First-principles data

When SrCaZnGa in Amm2 is calculated with r2SCAN, the compression modulus is 31 GPa.

When Na<sub>2</sub>YBiS<sub>4</sub> in P2/m is calculated with r2SCAN shifted to the HSE06 gap, the long-wavelength limit of the optical refractive index n<sub>∞</sub> is 2.53, the electronic dielectric constant is 6.38, the n at 589 nm is 2.72, the zero-frequency electronic birefringence Δn(0) is 0.186, the birefringence (λ = 589 nm) is 0.245 and the Abbe value is 9.9.

When CaVF4 in I41md (at 300 K) is calculated with r2SCAN+U, the lattice thermal conductivity is 5.8 W/(m·K), the κ<sub>L</sub> (isotopically pure) is 5.8 W/(m·K), the lattice thermal conductivity at a crystallite size of 100 nm is 4.7 W/(m·K), the lattice thermal diffusivity α<sub>L</sub> is 2.3 mm²/s, the C<sub>V</sub> per unit volume is 2.52 MJ/(m³ K) and the C<sub>v</sub>-weighted anharmonic phonon linewidth as % of frequency is 2.5.

When La on Hf's site next to La on Hf's site in HfO2 in Pca21 is calculated with HSE06, the magnetic moment (q = 0) is 0 μB and the magnetic moment (q = -2) is 0 μB.

When KLiTcBr6 in P-31c is calculated with r2SCAN+rVV10, the occupation n_3p per K atom is 6.0, the normalized first moment of the occupied K 3p projected density of states about the VBM is -12.10 eV, the occupation n_4d per Tc atom is 5.3, the normalized first moment of the occupied Tc 4d projected density of states about the VBM is -2.63 eV, the occupation n_4p per Br atom is 5.4 and the normalized first moment of the occupied Br 4p projected density of states about the VBM is -1.60 eV.

We ran r2SCAN on CuIn<sub>2</sub>GeO<sub>6</sub> in P1 and found that its elastic modulus c<sub>24</sub> is 24.5 GPa, its elastic modulus c<sub>25</sub> is -2.8 GPa, its elastic modulus c<sub>26</sub> is 1.1 GPa, its elastic modulus c<sub>34</sub> is 14.4 GPa, its elastic modulus c<sub>35</sub> is -9.7 GPa and its elastic modulus c<sub>36</sub> is 4.7 GPa.

When the Ge 3d core level of MgGeP2 in I-42d (reference: germanium, in space group 227) is calculated with r2SCAN, the core-level-to-VBM binding energy difference is 29.41 eV, the core-electron binding energy shift (ΔCEBE) is 0.05 eV, the initial-state CLS is -0.19 eV and the core-hole screening contribution to the binding energy shift is 0.24 eV.

We ran r2SCAN+rVV10 on orthorhombic AuTe2I in Pmma, orthorhombic and found that its elastic modulus c<sub>44</sub> is 25.3 GPa, its elastic modulus c<sub>55</sub> is 18.5 GPa and its elastic modulus c<sub>66</sub> is 6.1 GPa.

When RhSbTe<sub>4</sub> in P2/m is calculated with r2SCAN+rVV10, the elastic shear modulus is 24.0 GPa, the tensile modulus is 62.2 GPa, the Poisson ratio (ν) is 0.30, the mass density is 7.46 g/cm³, the bulk modulus is 46.0 GPa and the universal elastic anisotropy index is 2.6.

When C<sub>26</sub>H<sub>34</sub>Ag<sub>2</sub>N<sub>10</sub>O<sub>6</sub> in P-1 is calculated with r2SCAN+rVV10, the main component V<sub>zz</sub> of the EFG tensor at Ag is 10.7 ×10²¹ V/m² and the (V<sub>xx</sub> − V<sub>yy</sub>)/V<sub>zz</sub> at the Ag site is 0.46.

We ran r2SCAN+rVV10 on lead titanium oxide in P2<sub>1</sub>/m and found that its occupation n_6s per Pb atom is 1.7, its normalized first moment of the occupied Pb 6s projected density of states about the VBM is -5.63 eV, its occupation n_6p per Pb atom is 1.0, its normalized first moment of the occupied Pb 6p projected density of states about the VBM is -3.08 eV, its occupation n_3d per Ti atom is 2.0 and its normalized first moment of the occupied Ti 3d projected density of states about the VBM is -3.20 eV.

We ran r2SCAN+D3(BJ) on InGa<sub>2</sub>Te<sub>2</sub>Se in Cm and found that its length of lattice vector a is 17.44 angstrom, its unit cell dimension b is 4.069 angstrom, its lattice constant c is 10.98 angstrom, its mass density is 5.310 g/cm³, its ⟨d<sub>NN</sub>⟩ is 2.563 angstrom and its angle between the a and c axes of the conventional cell is 109.1 deg.

When YSc<sub>3</sub>O<sub>6</sub> in Ia-3 is calculated with r2SCAN, the phonon cutoff frequency is 702 cm-1, the frequency of the uppermost LO branch as q → 0 is 702 cm-1, the average phonon frequency ⟨ω⟩ is 358 cm-1, the Debye temperature from the mean phonon frequency is 688 K, the largest phonon band gap is 20 cm-1 and the zero-point vibrational energy is 66.7 meV/atom.

When alpha-iron sesquioxide (+1.12% shear deformation between [11-20] and [0001]) is calculated with PBEsol, the net spin moment is 0.40 Bohr magnetons per atom. When unstrained Fe2O3 (α (hematite), R-3c) is measured, the saturation moment per atom is 0.002 μB (in a saturating field, along perpendicular to [111], weak ferromagnetic moment of canted antiferromagnet).

We ran HSE06 on CaAlTaO<sub>5</sub> in C2/c and found that its theoretical band gap is 5.58 eV.

We ran r2SCAN+U on cesium hexachlorouranate(IV) in P-3m1 and found that its absolute local spin moment on U including SOC is 1.77 μB and its spin contribution to the total magnetic moment with SOC is 1.90 μB per formula unit.